First-principles data

compound, symmetry, case, method, remark, valence band maximum below the vacuum level [eV], experiment
CaP2, Pna21, (100)-oriented surface, DFT-r2SCAN, -, 3.7, -
wurtzite cadmium oxide, -, (10-10)-oriented surface, DFT-r2SCAN, -, 5.7, -
bixbyite indium oxide, -, "(111)-oriented surface, outermost layer 3 O, subsurface 3 O and 3 O, from the bulk band edges", DFT-r2SCAN, -, 6.9, In2O3 (Ia-3): surface ionisation energy 8.15 eV
MgHf2O5, Cmcm, "(010)-oriented surface, 10.3 Å film", DFT-r2SCAN, -, 7.4, -
C4H8Li2O8, P-1, "(010)-oriented surface, outermost layer half a layer of H, subsurface half a layer of Li, O, half a layer of H and O, from the bulk band edges", r²SCAN+rVV10, -, 5.8, -
CuGa2AsSe2, Cmc21, "(010)-oriented surface, 10.3 Å film", HSEsol, -, 5.4, -
Mg14CdZnO16, Pmmm, "(010)-oriented surface, outermost layer Mg4O4, subsurface Mg3ZnO4, from the bulk band edges", DFT-HSE06, -, 4.7, -
Li3Ag2Sc3In2O10, P-3m1, (0001)-oriented surface, DFT-r2SCAN, -, 3.9, -
Ca2MnBr6, -, "neutral vacancy on the bromine sublattice (V_{Br}) (next to 3 Ca) in a sheet, 27-atom cell", DFT-PBEsol, doubtful, 3.7, -
half-Heusler GdPtSb, -, "(110)-oriented surface, outermost layer GdPtSb, subsurface GdPtSb, from the bulk band edges", DFT-HSE06, -, 3.7, -
manganese selenite (MnSeO3), P21/c, "(001)-oriented surface, outermost layer MnO, subsurface O, from the bulk band edges", DFT-HSE06, -, 6.5, -
wolframite-type gallium niobate, -, "(001)-oriented surface, 4.9 Å film", DFT-HSE06, -, 8.1, -